Simulation summary

Formula, Symmetry, Case, Method, Remark, Result
Hf2Pd, I4/mmm, -, r²SCAN, -, formation energy -0.52 eV/atom
BaCaOS, P6_3mc, -, r²SCAN, -, static dielectric constant 9.5
F6HoRb2Tl, I4/m, -, r²SCAN shifted to the HSE06 gap, 4f levels left out, onset of direct absorption at 1 per μm 6.21 eV; computed onset above band gap 0.07 eV; onset of direct absorption at 10 per μm 6.29 eV; direct absorption at 589 nm 0.00 per μm; efficiency of an ideal solar cell 0.5 μm thick by direct absorption 0.0 %
lepidocrocite (FeHO2), Cmc2_1, -, r²SCAN+U+rVV10, -, spontaneous polarisation 21.9 μC/cm²; switching barrier upper bound 30.0 meV/atom; polar well depth upper bound 30.0 meV/atom; ideal switching field upper bound 36.9 MV/cm; non-polar reference's energy above the crystal 30.0 meV/atom
Au2BiGa, C2/m, -, r²SCAN, -, states at the Fermi level per eV per atom of its element (Au 5d) 0.091; states at the Fermi level per eV per atom of its element (Ga 4s) 0.10; states at the Fermi level per eV per atom of its element (Ga 4p) 0.43; states at the Fermi level per eV per atom of its element (Bi 6s) 0.029; states at the Fermi level per eV per atom of its element (Bi 6p) 0.61
BiPt2Sn, Pmmn, "(100) facet, 8.4 Å slab", GGA-PBEsol, -, work function 4.47 eV
LiNbO2, P6_3/mmc, Li vacancy defect, r²SCAN with HSE06 band edges, -, transition level above valence band (0/-1) 0.04 eV; transition level below conduction band (0/-1) 2.36 eV
CaO12Sn4Sr3, Pm, -, r²SCAN, -, "rms displacement at 298 K (Sn, a) 0.053 Å; rms displacement at 298 K (Sn, b) 0.053 Å; rms displacement at 298 K (Sn, c) 0.053 Å; rms displacement at 298 K (O, a) 0.083 Å; rms displacement at 298 K (O, b) 0.086 Å; rms displacement at 298 K (O, c) 0.087 Å"
Au6ScY, Pmm2, "(010) facet, top layer a half-occupied layer of Au, then ScAu and, on the other side, top layer a half-occupied layer of Au, then YAu", r²SCAN, -, mean surface energy 1.14 J/m²; mean tensile surface stress averaged over directions 0.9 N/m
CuLa2S5Ti, Cmc2_1, -, r²SCAN, -, energy above hull 14 meV/atom; cohesive energy 5.38 eV/atom; density 4.91 g/cm³
AsCCr2V, Cmcm, -, r²SCAN, -, net magnetic moment 0.00 μB/atom
Gd8O24V7, P-1, -, r²SCAN, the magnetic order is undecided, net magnetic moment 1.21 μB/atom